First-principles data

Formula, Space group, Method, Result
Sc2Se3, "Fddd, No. 70", r²SCAN+rVV10, unit cell volume 1907 Å³; number of formula units Z 16; volume per atom 23.84 Å³
Mg2S2Cl3, "C2, No. 5", r²SCAN, volume of the unit cell 723.5 Å³; number of formula units Z 4
ordered CdS0.75Te0.125Se0.125, "Pm, No. 6", GGA-PBEsol, volume of the unit cell 420.2 Å³; number of atoms in the cell 16
rhombohedral Bi, -, SevenNet-0 (machine-learned potential), unit cell volume (hexagonal axes) 215.5 Å³; number of atoms in the cell 6
Sr2Pt3AuGa4, "P-4m2, No. 115", GGA-PBEsol, cell volume V 198.2 Å³; number of formula units Z 1; volume per atom 19.82 Å³
CaTl5O2, "R-3m, No. 166", r²SCAN, unit cell volume (hexagonal axes) 571.7 Å³; number of atoms in the cell 24
HfZr2SiO8, "P-4m2, No. 115", GGA-PBE, volume of the conventional unit cell (12 atoms) 131.5 Å³; volume per atom 10.96 Å³
Zr4CoPd, "I422, No. 97", r²SCAN, volume of the conventional unit cell 230.2 Å³; number of formula units Z 2
Ir2In3, "P-3m1, No. 164", GGA-PBEsol, volume of the conventional unit cell (Z = 1) 95.87 Å³; volume per atom 19.17 Å³
Cs2AuI, "R3m, No. 160", SCAN+rVV10, "unit cell volume (hexagonal axes, Z = 3) 612.2 Å³"
Cd3ZnS3Se, "Pm, No. 6", GGA-PBEsol, volume of the conventional unit cell 192.0 Å³; number of formula units Z 1
LiZrIrSn, "P4_2/mmc, No. 131", r²SCAN, unit-cell volume (Z = 2) 137.9 Å³; volume per atom 17.23 Å³
cubic BAs, F-43m, r²SCAN, unit cell volume (Z = 4) 109.6 Å³; volume per atom 13.70 Å³
Sr2LaCuNi2Te2O12, "P2_1, No. 4", r²SCAN+U, volume of the unit cell (40 atoms) 508.0 Å³
LiCu2PSe4, "I-42m, No. 121", r²SCAN+rVV10, unit cell volume (Z = 2) 334.4 Å³
Fe2Si, P-3m1, r²SCAN, cell volume (Z = 2) 63.18 Å³
InGa2Sb3, "Imm2, No. 44", PET-MAD-S 1.6 (machine-learned potential), cell volume V (12 atoms) 370.2 Å³
Ru2Rh, "C2/c, No. 15", r²SCAN+rVV10, volume of the unit cell 161.2 Å³; number of atoms in the cell 12; volume per atom 13.44 Å³
Y3Cu4P4O2, I4/mmm, r²SCAN, volume of the unit cell (Z = 2) 395.5 Å³; volume per atom 15.21 Å³
AgCuGa2O4, "P-6m2, No. 187", r²SCAN, cell volume (8 atoms) 91.84 Å³; volume per atom 11.48 Å³
Na2CdO2, "I4/mmm, No. 139", TM, unit cell volume (10 atoms) 151.7 Å³
TlBa2LaF8, "I-4m2, No. 119", r²SCAN, volume of the unit cell (Z = 2) 457.7 Å³; volume per atom 19.07 Å³
Hg2Cd2ZnSe5, "I-4m2, No. 119", r²SCAN+rVV10, unit-cell volume 546.8 Å³; number of formula units Z 2; volume per atom 27.34 Å³
ordered WSi0.5Ge0.5, "Pmmm, No. 47", r²SCAN, cell volume 59.76 Å³; number of atoms in the cell 4
SrRhSn4, "Cmcm, No. 63", r²SCAN+rVV10, unit cell volume 592.1 Å³; number of formula units Z 4; volume per atom 24.67 Å³
ReCoGe2, "P2_1, No. 4", GGA-PBEsol, volume of the conventional unit cell 108.1 Å³; number of formula units Z 2; volume per atom 13.51 Å³
InMo, "Pm-3m, No. 221", GGA-PBEsol, volume of the conventional unit cell (2 atoms) 34.70 Å³
LaLuO3, P63/mmc, MACE-MPA-0 (machine-learned potential), volume of the unit cell 162.0 Å³; number of atoms in the cell 10
HfCd8Sn4Ge3P16, I-4, r²SCANh, unit cell volume 1549 Å³; number of formula units Z 2
trirutile-type LiV2F6, -, r²SCAN, unit cell volume 200.7 Å³; number of formula units Z 2
vacancy-ordered double perovskite K2SnBr6, "Fm-3m, No. 225", GGA-PBE, unit-cell volume 1279 Å³; number of formula units Z 4
MoAs, "P-6m2, No. 187", r²SCAN, cell volume (Z = 1) 32.28 Å³; volume per atom 16.14 Å³